Simulation summary

| compound | space group | theory | result |
|---|---|---|---|
| TaW4SiB2 | I4/mcm | r²SCAN | total magnetic moment per formula unit 0.00 μ_B |
| BaAgZnO3 | P1 | r²SCAN | magnetic moment 0.00 μB/formula unit |